Simulation summary

At the vdW-DF2 level, PF5 in P6_3/mmc, no. 194 (remark: doubtful: the differences between the cells may be largely numerical noise or rounding) shows a frequency of the lowest Γ-point optical mode (negative values denote imaginary frequencies) of 72.95 cm⁻¹.
According to r²SCAN, PuHSe in P-6m2, no. 187 has a total magnetic moment per atom of 1.67 μB per atom.
According to r²SCAN, BaNiGe in Pnma, no. 62 has an energy below which phonons contribute half of the electrical resistivity at 77 K of 10 meV.
At the HSE06 with r2SCAN's spin-orbit shift level, a MgCl2/BiITe van der Waals heterostructure shows a calculated band gap E_g of BiITe of 1.17 eV and a calculated band gap E_g of MgCl2 of 7.44 eV.
At the r2SCAN+rVV10 level, Ba4AlBi8 in Pmm2, no. 25 shows a bare plasma frequency ω_pl of 3.14 eV, an rms electron group velocity at E_F of 5.10 ×10⁵ m/s, an electrical resistivity times electron MFP of 30.2 ×10⁻¹⁶ Ω m², a lowest free-carrier plasma energy of 1.66 eV, a largest principal value of ω_p of 3.77 eV and a product of bulk resistivity and mean free path (ρ_0λ) along the optimal axis of 23.2 ×10⁻¹⁶ Ω m².
At the r2SCAN+rVV10 level, C14H19NO in C2, no. 5 shows a principal EFG component V_zz at the O site of -13.0 ×10²¹ V/m², an asymmetry parameter η of the O EFG tensor of 0.57, a size of the O NMR quadrupolar coupling C_Q of 8.07 MHz, a highest zero-field quadrupole resonance frequency of the O nuclei of 2.29 MHz, a principal EFG component V_zz at the N site of -6.63 ×10²¹ V/m² and an asymmetry parameter η of the N EFG tensor of 0.37.
At the r²SCAN level, VCu4ZnAl2 in P4/mmm, no. 123 shows an average atomic basin volume of vanadium from Bader analysis of 11.1 Å³, an average atomic basin volume of copper from Bader analysis of 15.6 Å³, an average atomic basin volume of zinc from Bader analysis of 12.4 Å³ and an average atomic basin volume of aluminum from Bader analysis of 8.5 Å³.
According to r²SCAN, V2Fe4ZnSi in P4/mmm, no. 123 has a volume per atom of 11.7 Å³ per atom.
At the r2SCAN shifted to the HSE06 gap level, BeP2 in P21/c shows a refractive index n along [010] at λ = 589 nm of 3.07, a RI (589 nm, ⊥ bc plane) of 3.14 and a refractive index along the c axis at 589 nm of 3.30.
At the r2SCAN shifted to the HSE06 gap level, GeOSe in I212121 shows a calculated E_onset − E_g of 0.88 eV, a direct absorption edge (α = 10 μm⁻¹) of 3.77 eV, an absorption coefficient at 589 nm from direct transitions of 0.00 per μm and a maximum theoretical PV efficiency for a 0.5-micrometer-thick absorber (direct absorption only) of 1.5 %.
According to r²SCAN, MgCoZn11 in C2/m, no. 12 has a size of the Co NMR quadrupolar coupling C_Q of 14.2 MHz and a highest zero-field quadrupole resonance frequency of the Co nuclei of 2.84 MHz.
At the r2SCAN+rVV10 level, amorphous Sb25As23Ge12Se40 (remark: a learned potential made the glass) shows a dielectric constant (electronic part) of 11.5 and a zero-frequency dielectric constant of 19.9.
According to r²SCAN, Li2(SH)(SeH) in Pm, no. 6 has an energy above the convex hull of 2 meV atom⁻¹, an E_coh of 3.02 eV per atom and a ρ of 2.06 g/cm³.
At the r²SCAN level, Cs4NaHf3H2F19 in P21/m shows an average electron effective mass of 5.10 m_e.
According to HSE06, Cd9O2S7 in P-4m2, no. 115 (carriers: electrons) (remark: or more) has an effective mass m* of electrons along the axis of largest mass from the HSE06 hybrid functional of 50 m_e.
According to r²SCAN, CrMnAs2 in Pnnm has an E_form of -0.44 eV per atom.